We ran rev-vdW-DF2 on BiTeS$_4$ (P2/m) and found that its unit cell volume (6 atoms) is 147.7 Å³.
When Ta6CN5 (Amm2) is calculated with N12, the unit cell volume (Z = 2) is 268.1 Å³.
When nickel monoaluminide (R-3m) is calculated with EAM (force field), the unit cell volume (hexagonal axes) is 73.42 Å³ and the number of formula units Z is 3.
When CuHgInTe$_3$ (P1) is calculated with MACE-MPA-0 (machine-learned potential), the unit cell volume (6 atoms) is 199.0 Å³ and the volume per atom is 33.17 Å³.
We ran vdW-DF3-opt1 on LaAgNiZn (R3m) and found that its unit cell volume (hexagonal axes) is 236.7 Å³ and its number of formula units Z is 3.
We ran r²SCAN+rVV10 on Li$_2$C$_6$(CO$_3$) (P-3c1) and found that its unit cell volume is 219.1 Å³ and its number of atoms in the cell is 24.
When zinc pyroarsenate (P2$_1$/c) is calculated with r2SCAN, the unit cell volume (44 atoms) is 533.7 Å³.
When Ta$_2$CoBe$_3$ (P6$_3$/mmc) is calculated with r2SCAN, the unit cell volume is 140.3 Å³, the number of formula units Z is 2 and the volume per atom is 11.69 Å³.